Within r²SCAN, KAsO₃ (potassium metaarsenate) [Immm] is found to have a cell volume V of 360.9 Å³ and a number of atoms in the cell of 20.
CsSc(SeO₃)₂ [Pnma] was studied in vdW-DF2, where its unit-cell volume (Z = 4) equals 735.6 Å³.